Task: estimate the r2SCAN meta-GGA result for cubic ZnInGaSn in F-43m, cubic.
Answer: C_abs/V of a small sphere in water (400–700 nm) 2.3 μm²/μm³ and C_abs/V of a small sphere in water (700–1350 nm) 0.72 μm²/μm³

Task: estimate the r2SCAN meta-GGA result for tetragonal MnRh4Al3 in I4/mmm, tetragonal.
Answer: C_abs/V of a small sphere in water (400–700 nm) 15 μm²/μm³ and C_abs/V of a small sphere in water (700–1350 nm) 5.7 μm²/μm³

Task: estimate the r²SCAN+rVV10 result for BaYBr4 in C2/c.
Answer: C_abs/V of a small sphere in water (400–700 nm) 2.9 μm²/μm³ and C_abs/V of a small sphere in water (700–1350 nm) 16 μm²/μm³

Task: estimate the r2SCAN meta-GGA result for tetragonal Ag5ZnIn in P4/mmm, tetragonal.
Answer: C_abs/V of a small sphere in water (400–700 nm) 27 μm²/μm³ and C_abs/V of a small sphere in water (700–1350 nm) 0.86 μm²/μm³